First-principles data

Calculations on p-type transport in Ga2Mg3Se6 (R3, no. 146) with HSE06 + spin-orbit coupling yield a highest power factor over relaxation time (300 K) of 10 ×10¹⁰ W/(m K² s), a highest power factor over relaxation time (600 K) of 19 ×10¹⁰ W/(m K² s) and a highest power factor over relaxation time (900 K) of 23 ×10¹⁰ W/(m K² s).